DFT results

Fm-3m Ag(100) on P4/mmm TiAlN2(001) [rock salt (100)] / r2SCAN+rVV10 / ideal work of separation: 1.94 J/m² / shortest film–substrate distance: 2.51 Å / ΔΦ (film relative to the substrate): 2.62 eV
Fm-3m HfO2(111) on F-43m BP(110) / r2SCAN+rVV10 / ideal work of separation: 1.96 J/m² / shortest film–substrate distance: 1.44 Å / interface dipole barrier: -1.20 eV
tetragonal BaTiO₃(110) covered by Bi₂GeO₅(110) / r2SCAN+rVV10 / ideal work of separation: 1.20 J/m² / shortest film–substrate distance: 2.11 Å / interface dipole barrier: -0.0878 eV
Sr₄P₂O(001) covered by SiO₂(001) (I4̄2d) / r2SCAN+rVV10 / ideal work of separation: 3.04 J/m² / shortest film–substrate distance: 2.18 Å / interface dipole barrier: 2.24 eV
rhombohedral Ga₂O₃(101̄1) covered by Ni₃C(011̄2) / r2SCAN+rVV10 (remark: this method failed a lab check: work of separation) / ideal work of separation: 2.25 J/m²
InAs(110) covered by Sr₃P₂O₈(011̄2) / r2SCAN+rVV10 / ideal work of separation: 0.49 J/m² / shortest film–substrate distance: 2.20 Å / interface dipole barrier: -0.93 eV
Ge(110) covered by Pb₂O₃(100) / r2SCAN+rVV10 / ideal work of separation: 1.52 J/m² / shortest film–substrate distance: 1.77 Å / interface dipole barrier: 0.106 eV
K₂Se₃(010) covered by Ir(100) / r2SCAN+rVV10 (remark: this method failed a lab check: work of separation) / ideal work of separation: 2.67 J/m²
Pm-3m SrTiO3(110) on P21/c La2Si2O7(011) / r2SCAN+rVV10 / ideal work of separation: 0.893 J/m² / shortest film–substrate distance: 2.39 Å / interface dipole barrier: 0.183 eV
InGaN₂(010) [wurtzite (10-10)] covered by HfN(100) / r2SCAN+rVV10 (remark: this method failed a lab check: work of separation) / ideal work of separation: 2.43 J/m²
Pm-3m FeCo(110) on R-3m BaGeF6(01-12) / r2SCAN+rVV10 (remark: this method failed a lab check: work of separation) / ideal work of separation: 0.59 J/m²
CuAl₂(101) covered by Ti₆O(101̄0) / r2SCAN+rVV10 / ideal work of separation: 3.61 J/m² / shortest film–substrate distance: 2.46 Å / ΔΦ (film relative to the substrate): -1.44 eV